La12Y3Sc [P4/mmm], neutral Y vacancy (site 2 of 2), 32-atom cell, from the pure elements by DFT (PBEsol) → energy of formation 1.46 eV
FeVO$_4$·H$_2$O [P$\bar{1}$] by r²SCAN+U → rms vibrational amplitude of Fe in the a direction at 298 K 0.078 Å, rms displacement of Fe along the b axis at 298 K 0.079 Å, root mean square atomic displacement (Fe, ∥ c, 298 K) 0.078 Å, rms vibrational amplitude of V in the a direction at 298 K 0.074 Å, rms displacement of V along the b axis at 298 K 0.070 Å, root mean square atomic displacement (V, ∥ c, 298 K) 0.072 Å
phi-AgIn$_2$ [I4/mcm], (001)-plane biaxial strain: -2% by HSE06 hybrid DFT (remark: without LO-TO splitting) → maximum zone-center phonon frequency (no LO-TO splitting) 162 cm⁻¹
Au1 Pd8 Te2 [C2/m] by r2SCAN meta-GGA → average QTAIM atomic volume of Pd 16.0 Å³, average QTAIM atomic volume of Au 18.1 Å³, average QTAIM atomic volume of Te 19.7 Å³
FeRh$_3$Zn$_2$ [P$\bar{3}$m1], (11$\bar{2}$0) facet by r2SCAN meta-GGA → WF 4.77 eV
AuInS [P21/c] by HSE06 hybrid DFT → ε$_{inf}$ 11.5, refractive index (RI) 3.40, Δn 1.100, normal-incidence reflectance below the band gap 0.297, electronic polarizability volume 12.9 Å³ per formula unit
EuFe2Al8 [Pbam] by r2SCAN meta-GGA → 5d-projected local density of states at the Fermi level per eV per europium atom 0.21, 4f-projected local density of states at the Fermi level per eV per europium atom 0.60, 3d-projected local density of states at the Fermi level per eV per iron atom 0.73, 3p-projected local density of states at the Fermi level per eV per aluminum atom 0.20
Ba$_6$Au$_2$In [Immm] by r2SCAN meta-GGA → theoretical energy band gap 0.00 eV
TiVCu$_2$Ge$_4$ [P4mm] by PET-OMAD-S (machine-learned potential) (remark: without LO-TO splitting) → maximum zone-center phonon frequency (no LO-TO splitting) 264 cm⁻¹
NiGaSn [F$\bar{4}$3m] by r2SCAN meta-GGA → theoretical E$_g$^SOC 0.00 eV
Ca$_2$IrO$_4$ [I4$_1$/acd], 193Ir Mössbauer effect by r2SCAN meta-GGA → Ir IS vs. Ir metal -0.98 mm/s
Ca2 Mn1 O6 W1 [P2<sub>1</sub>/c] by r²SCAN+U → rms atomic displacement of calcium per Cartesian direction at 298 K 0.086 Å, rms atomic displacement of manganese per Cartesian direction at 298 K 0.075 Å, rms atomic displacement of tungsten per Cartesian direction at 298 K 0.059 Å, rms atomic displacement of oxygen per Cartesian direction at 298 K 0.086 Å
PdTiO$_4$ [Cmmm], temperature: 300 K by r2SCAN meta-GGA → median heat-carrier MFP 28 nm, median speed of heat-carrying phonons 4.1 km s⁻¹, τ$_{median}$ of heat-conducting phonons 6.1 ps
Li3Hg [Pm-3m] by r2SCAN meta-GGA → bulk modulus 26 GPa
AcAlOsO$_6$ [P312] by r2SCAN meta-GGA → magnitude of the Os spin magnetic moment with spin-orbit coupling 0.82 μB
Tl$_2$HfI$_4$Cl$_2$ [C2/m] by r²SCAN+rVV10 → theoretical min. direct gap 2.34 eV, theoretical E$_g$^SOC 2.25 eV